* Ca2STe (space group P4/mmm): PET-OMAD-S+D3(BJ) (machine-learned potential) lowest ω_opt(Γ) (< 0 if imaginary) 70.06 cm^-1